DFT results

Within DFT-PBEsol, Hf5 N8 Si1 [R3̄m] is found to have a conventional cell volume (hexagonal axes, 42 atoms) of 512.5 Å³.

Mg2CdSnSe4 [Pmm2] was studied in SevenNet-l3i5 (machine-learned potential), where its conventional cell volume equals 187.4 Å³ and its number of atoms in the cell equals 8.

F3 K1 Sn1 [P2₁/m] was studied in PET-MAD-S 1.6+D3(BJ) (machine-learned potential), where its conventional cell volume equals 189.5 Å³, its number of formula units Z equals 2 and its volume per atom equals 18.95 Å³.

Cr1 O4 Zn1 [C2/m] was studied in DFT-r2SCAN, where its conventional cell volume (48 atoms) equals 588.0 Å³.

Within PET-OMat-S (machine-learned potential), N2 Sc1 Y1 [Pmm2] is found to have a conventional cell volume (12 atoms) of 158.0 Å³.

BaClI [P4/nmm] was studied in DFT-PBEsol, where its conventional cell volume (Z = 2) equals 204.0 Å³ and its volume per atom equals 34.01 Å³.

Within PET-OMat-S (machine-learned potential), Li6S2Se [I4/mmm] is found to have a conventional cell volume of 292.7 Å³ and a number of atoms in the cell of 18.

Ba1 Cu1 Te3 Y1 [Cmcm] was studied in DFT-r2SCAN, where its conventional cell volume equals 757.0 Å³ and its number of atoms in the cell equals 24.